Task: estimate the r²SCAN-L result for Hf$_{2}$ZrAgN (P4/mmm, #123).
Answer: volume of the unit cell (5 atoms) 86.89 Å³ and volume per atom 17.38 Å³